Simulation summary

| Crystal | Symmetry | Functional | Energy above hull [meV/atom] | Cohesive energy [eV/atom] | States at Fermi level [per eV per atom] | Unenhanced Sommerfeld coefficient [mJ/(mol K²)] | Density [g/cm³] | Formation energy with spin-orbit coupling [eV/atom] |
|---|---|---|---|---|---|---|---|---|
| Fe<sub>4</sub>Pd<sub>4</sub>Pt | I4/mmm | r2SCAN | 65 | 4.65 | 0.77 | 16.38 | 11.17 | -0.122 |